DFT results

formula; theory; remark; result
ruthenium(0001) in contact with ε-TaN-structured tantalum nitride (11−20); r2SCAN+rVV10; -; "work of separation 3.14 J m⁻²; effective work of adhesion min(W_sep, 2γ_metal) 3.14 J m⁻²; angle of contact 91.9 °; interfacial separation 1.89 Å"
cubic barium zirconate (100) deposited on trigonal titanium disulfide (0001); r2SCAN+rVV10; -; "work of separation 0.56 J m⁻²; shortest distance across the interface 2.86 Å; interface dipole potential -0.70 eV"
P6/mmm YSi2(10-10) on Ia-3 In2O3(110); r2SCAN+rVV10; this method failed a lab check: work of separation; work of separation 1.90 J m⁻²
indium(101) in contact with Al-terminated Nb₂AlC(0001); r2SCAN+rVV10; -; "work of separation 1.80 J m⁻²; effective work of adhesion min(W_sep, 2γ_metal) 1.03 J m⁻²; angle of contact 0 °; interfacial separation 2.56 Å"
hexagonal Nb₃S₄(10-10) deposited on fcc cobalt(110); r2SCAN+rVV10; -; "work of separation 2.18 J m⁻²; shortest distance across the interface 2.49 Å; Φ(Nb₃S₄) − Φ(Co) -0.873 eV"
CsCl-type LiTl(110) deposited on cubic lanthanum oxide (110); r2SCAN+rVV10; this method failed a lab check: work of separation; work of separation 1.11 J m⁻²
cubic strontium titanate (100) deposited on cubic gallium antimonide (100); r2SCAN+rVV10; -; "work of separation 0.771 J m⁻²; shortest distance across the interface 2.02 Å; interface dipole potential -0.593 eV"
tetragonal tin(100) deposited on orthorhombic ruthenium diboride (001); r2SCAN+rVV10; -; "work of separation 2.87 J m⁻²; shortest distance across the interface 2.40 Å; Φ(Sn) − Φ(RuB₂) 0.44 eV"
orthorhombic sodium pentasulfide (110) deposited on tetragonal tin dioxide (100); r2SCAN+rVV10; -; "work of separation 0.616 J m⁻²; shortest distance across the interface 2.16 Å; interface dipole potential -1.73 eV"
cubic potassium zinc fluoride (100) deposited on trigonal lanthanum oxide (0001); r2SCAN+rVV10; -; "work of separation 0.997 J m⁻²; shortest distance across the interface 1.87 Å; interface dipole potential -0.0857 eV"
cubic TbHg(110) deposited on hexagonal niobium nitride (10-10); r2SCAN+rVV10; -; "work of separation 2.44 J m⁻²; shortest distance across the interface 2.24 Å; Φ(TbHg) − Φ(NbN) -1.86 eV"
palladium(111) in contact with sodium tantalate (120); r2SCAN+rVV10; this method failed a lab check: a work of adhesion's change between two substrates; "work of separation 0.88 J m⁻²; effective work of adhesion min(W_sep, 2γ_metal) 0.88 J m⁻²; angle of contact 122 °"
fcc silver(100) deposited on WC-type molybdenum phosphide (10-11), fit 3; r2SCAN+rVV10; -; "work of separation 2.24 J m⁻²; shortest distance across the interface 2.50 Å; Φ(Ag) − Φ(MoP) -0.149 eV"
tetragonal tin dioxide (100) deposited on hexagonal beryllium oxide (11-20); r2SCAN+rVV10; -; "work of separation 0.85 J m⁻²; shortest distance across the interface 1.69 Å; interface dipole potential 0.36 eV"
RuAl(110) on YF3(111) (β-YF3 structure); r2SCAN+rVV10; this method failed a lab check: a work of adhesion's change between two substrates; "work of separation 0.70 J m⁻²; effective work of adhesion min(W_sep, 2γ_metal) 0.70 J m⁻²; angle of contact 138 °"
rhenium(0001) in contact with W-terminated tungsten carbide (0001); r2SCAN+rVV10; -; "work of separation 5.76 J m⁻²; effective work of adhesion min(W_sep, 2γ_metal) 5.76 J m⁻²; angle of contact 37 °; interfacial separation 2.31 Å"